HSE06 run on Au4CuBi4 (I-42m) finished: volume of the unit cell = 434.1 Å³, number of formula units Z = 2